{"formula": "AgAlTe4Zn2(101) surface", "sg": "I-42m", "case": "terminated by half a plane of Ag over Te, from the bulk band edges", "xc": "r²SCAN+rVV10", "surface ionization energy [eV]": 5.3}
{"formula": "CdCl4Na2(111) surface", "sg": "Pbam", "case": "terminated by Cl over Cl and Na, from the bulk band edges", "xc": "HSE", "surface ionization energy [eV]": 8.0}
{"formula": "C2Na2Pt(10-10) surface", "sg": "P-3m1", "case": "terminated by Na over PtC2, from the bulk band edges", "xc": "HSE", "surface ionization energy [eV]": 3.4}
{"formula": "K2Sn(NH2)6", "sg": "R-3", "case": "(0001) surface, ending in K over 3 H, from the bulk band edges", "xc": "HSE", "surface ionization energy [eV]": 5.0}
{"formula": "BaLa2S5Zn(102) surface", "sg": "I4/mcm", "case": "terminated by La over S, from the bulk band edges", "xc": "HSE", "surface ionization energy [eV]": 5.4}
{"formula": "Be2N3P(110) surface", "sg": "Cmc21", "case": "terminated by BePN2 over BeN, from the bulk band edges", "xc": "HSE", "surface ionization energy [eV]": 7.6}
{"formula": "O3TiV(0001) surface", "sg": "R-3", "case": "terminated by V over 3 O, from the bulk band edges", "xc": "r²SCAN+U", "surface ionization energy [eV]": 3.4}
{"formula": "SrPb2Hf2S7", "sg": "Cmc21", "case": "(100) surface", "xc": "r²SCAN", "surface ionization energy [eV]": 5.3}
{"formula": "C3Si5(11-20) surface", "sg": "P3m1", "case": "6.3-Å-thick slab", "xc": "MS-PBEl", "surface ionization energy [eV]": 4.6}
{"formula": "AgCuIn2S4(102) surface", "sg": "I-4", "case": "terminated by S over AgCuIn2S3, from the bulk band edges", "xc": "HSE", "surface ionization energy [eV]": 6.0}
{"formula": "Nb9O25V(100) surface", "sg": "I-4", "xc": "r²SCAN", "surface ionization energy [eV]": 7.5}
{"formula": "CrMgO4(001) surface", "sg": "C2/m", "case": "terminated by 2 O over Mg, from the bulk band edges", "xc": "HSE", "surface ionization energy [eV]": 8.4}
{"formula": "Ba4O10Zr3(100) surface", "sg": "I4/mmm", "case": "terminated by Ba4O10Zr3 over Ba4O10Zr3, from the bulk band edges", "xc": "r²SCAN", "surface ionization energy [eV]": 4.6}
{"formula": "Cu2Ga2TeSe3", "sg": "C2", "case": "(11-1) surface, ending in GaSe2 over Cu, from the bulk band edges", "xc": "HSE", "surface ionization energy [eV]": 5.6}
{"formula": "F3InMn(100) surface", "sg": "Ama2", "case": "6.1-Å-thick slab", "xc": "BEEF-vdW", "remark": "not the ground state", "surface ionization energy [eV]": 5.4}
{"formula": "VO3", "sg": "C2/m", "case": "(001) surface, ending in O over O, from the bulk band edges", "xc": "r²SCAN+rVV10", "surface ionization energy [eV]": 7.5}